Computed values

Q: What does r2SCAN+rVV10 give for cubic Rb3ScCl6 (space group Fm-3m, cubic)?
A: The volumetric mass density is 2.59 g/cm3.